Calculated properties

Within Boltzmann equation in the hybrid HSE06, BaAgCuSiSe$_{4}$ in Cc (temperature: 300) is found to have a directionally averaged HSE06 κ$_{L}$ at 300 K of 0.59 W/mK, a lowest directional lattice thermal conductivity at 300 K from the Boltzmann transport equation with HSE06 of 0.55 W/mK, a ratio of κ$_{L}$ along the most conductive direction to that along the least conductive at 300 K (Boltzmann transport, HSE06) of 1.18, an average fractional linewidth Γ/ω at T = 300 K from the HSE06 phonon BTE of 6.54 % and a relative coherence contribution to the lattice thermal conductivity at 300 K (BTE, HSE06) of 30.04 %.